formula	symmetry	system	method	remark	ΔHf [eV per atom]	measured
calcium tantalum hafnium oxide (Ca2TaHfO6)	R3	-	MS-PBEl	doubtful: it includes the strain energy of another functional's geometry	-3.00	-
calcium cobalt boride (Ca2Co5B4)	Fmmm	-	DFT (r2SCAN)	-	-0.28	-
full-Heusler Co2HfSn	-	-	DFT (r2SCAN)	-	-0.39	-
beryllium aluminum oxide (BeAl2O4)	Pnma	-	DFT (PBEsol)	-	-3.03	formation enthalpy = -2300.8 kJ/mol (chrysoberyl, 298 K)
Br2 Cl2 Cs2 Sr1	I4/mmm	-	r2SCAN+rVV10	-	-2.41	-
magnesium cadmium zinc selenide (Mg2CdZn3Se6)	P3m1	-	DFT (r2SCAN)	-	-1.02	-
palladium aluminum chromium oxide (PdAlCrO6)	P42nm	-	DFT (r2SCAN)	-	-1.76	-
Zr0.925Si0.075O2	P21/c	random substitutional alloy	DFT (r2SCAN)	-	-3.63	-
Br4 Ge1 Na2	Cmmm	-	MS2	doubtful: it includes the strain energy of another functional's geometry	-1.26	-
C32H28Cu2N4O12	P-1	-	r2SCAN+rVV10	-	-0.33	-
intermetallic Cu3Mn	R-3m	-	PET-OMat-S (machine-learned potential)	not the ground state	0.15	-
As1 Ga2 Te1	P63/mmc	-	DFT (PBEsol)	-	-0.14	-